Computed values

Sr15BiGe16O48 (space group I4mm, #107) / DFT (r2SCAN) / calculated density 6.45 g/cc / energy relative to the most stable decomposition products 91 meV per atom / cohesive energy Ec 5.22 eV atom⁻¹ / electronic density of states at the Fermi level N(EF) 0.02 per eV per atom
zeta′-Ag2Ga / r²SCAN+rVV10 / calculated density 9.60 g/cc / energy relative to the most stable decomposition products -3 meV per atom / cohesive energy Ec 3.14 eV atom⁻¹ / electronic density of states at the Fermi level N(EF) 0.30 per eV per atom
chalcopyrite zinc germanium nitride / r²SCAN+rVV10 / calculated density 6.13 g/cc / energy relative to the most stable decomposition products 5 meV per atom / cohesive energy Ec 4.22 eV atom⁻¹
Bi3SbSeTe5 (space group Pm) / r²SCAN+D3(BJ) / calculated density 7.272 g/cc / average nearest-neighbor distance ⟨dNN⟩ 3.035 angstrom / unit-cell edge length a 7.476 angstrom / cell length b 4.321 angstrom / unit-cell edge length c 10.65 angstrom / conventional unit cell angle β 103.4 °